Computed values

## Cr5 Se8 Sr1 in Cm, no. 8
r2SCAN results
net magnetic moment: 16.00 μB/formula unit

## Ag2 Cd1 I2 Te1 in Pmn2₁, no. 31
r2SCAN+rVV10 results
net magnetic moment: 0.00 μB/formula unit

## Al1 Co1 Ni1 Ti1 in P4mm, no. 99
BLYP results
remark: another spin order may be lower
net magnetic moment: 0.70 μB/formula unit

## Na3Fe4O8 in P-4
r2SCAN results
net magnetic moment: 1.00 μB/formula unit

## O5 Te2 in P2₁, no. 4
HSE06+D3 results
net magnetic moment: 0.00 μB/formula unit

## Zr8C5 in R-3m
r2SCAN results
net magnetic moment: 0.00 μB/formula unit

## cubic perovskite CsAuBr₃
rev-vdW-DF2 results
net magnetic moment: 0.00 μB/formula unit

## L12 CrNi₃
SCAN results
net magnetic moment: 2.22 μB/formula unit

## N2 Re1 in P2₁/c, no. 14
r2SCAN results
net magnetic moment: 0.00 μB/formula unit

## Ba3 S7 Ta2 in I4/mmm, no. 139
r2SCAN+rVV10 results
net magnetic moment: 0.00 μB/formula unit

## Mn5 Sn3 in P6₃/mcm, no. 193
AM05 results
net magnetic moment: 15.09 μB/formula unit

## C1 Fe1 Mg1 Ni2 in P4/mmm, no. 123
r2SCAN results
remark: other calculations of this phase find no net moment
net magnetic moment: 1.93 μB/formula unit

## K1 O4 Rb1 W1 in C2/m, no. 12
r2SCAN+rVV10 results
net magnetic moment: 0.00 μB/formula unit

## Co3 Nb2 Zn2 in R3̄m, no. 166
r2SCAN results
remark: another spin order may be lower
net magnetic moment: 1.1 μB/formula unit

## Hf2 Pd1 Sb3 in P4̄m2, no. 115
r2SCAN results
net magnetic moment: 0.00 μB/formula unit

## Mo3 S7 Se1 V1 in P3m1, no. 156
HSE06+D3(BJ) results
remark: another spin order may be lower
net magnetic moment: 1.00 μB/formula unit

## hexagonal SrNiO₃ in P6₃/mmc, no. 194
r2SCAN+rVV10 results
net magnetic moment: 0.00 μB/formula unit

## Cu1 O9 Sr3 Ta2 in C2/m, no. 12
r2SCAN results
net magnetic moment: 0.00 μB/formula unit

## CuFe2IO6 in R3
PBEsol results
net magnetic moment: 0.00 μB/formula unit

## Co1 Pt1 in P3̄m1, no. 164
BEEF-vdW results
remark: other calculations of this phase find no net moment
net magnetic moment: 2.10 μB/formula unit

## In5 Mg1 Sc4 Te10 in C2/m, no. 12
r2SCAN+rVV10 results
net magnetic moment: 0.00 μB/formula unit

## Cr1 Fe2 Rh1 in I4/mmm, no. 139
BLYP+SOC results
remark: doubtful: the run may have ended in a false, metastable or unconverged electronic or spin state
net magnetic moment: 0.01 μB/formula unit

## Ni1 O4 Rb1 S1 in P2₁, no. 4
PBE+U results
remark: another spin order may be lower
net magnetic moment: 1.00 μB/formula unit

## Ca1 Co3 O8 V1 in R3̄m, no. 166
r2SCAN results
net magnetic moment: 0.00 μB/formula unit